{"formula": "ZrPd6Zn5", "sg": "Cmmm, no. 65", "xc": "r2SCAN meta-GGA", "electronic density of states at the Fermi level N(E_F) [per eV per atom]": 0.28}
{"formula": "BeCdSn2As4", "sg": "I-4, no. 82", "case": "recoil-free γ-ray resonance absorption by tin-119", "xc": "r²SCAN+rVV10", "average isomer shift relative to CaSnO3 or SnO2 [mm/s]": 1.80}
{"formula": "Y2MgCo2", "sg": "C2/c", "xc": "r2SCAN meta-GGA", "bare plasma frequency ω_pl [eV]": 1.59, "r.m.s. Fermi speed [×10⁵ m/s]": 2.41, "ρ·λ [×10⁻¹⁶ Ω m²]": 51.7, "plasma frequency along the direction where it is lowest [eV]": 1.26, "highest plasma frequency ω_p in any direction [eV]": 1.76, "electrical resistivity times electron mean free path (ρ·λ) for transport along the best axis [×10⁻¹⁶ Ω m²]": 41.0}
{"formula": "NiTi2O2(PO4)2", "sg": "P21/c, no. 14", "xc": "r²SCAN+U shifted to the HSE06 gap", "static refractive index n(0)": 1.90, "ε_∞": 3.63, "n at 589 nm": 1.95, "optical birefringence (λ → ∞)": 0.184, "birefringence (λ = 589 nm)": 0.210, "ν_d": 28}